First-principles data

hybrid DFT (HSE06) predicts that Br1 Cl3 O4 Pb4 Sr2 (space group #1) (-3% (001) biaxial strain, out-of-plane dimension fixed) has a calculated smallest direct gap of 3.296 eV.

hybrid DFT (HSE06) predicts that LiTl$_2$V$_3$F$_{12}$ (lithium thallium vanadium fluoride) (space group #166) has a calculated least direct gap of 3.10 eV and a calculated band gap with spin-orbit coupling of 3.10 eV.